hexagonal Bi(BF4)3 (space group #176) was studied in r2SCAN with HSE06 band edges (remark: only lower bounds), where its p-type Fermi-level pinning energy relative to the valence band maximum equals 1.03 eV.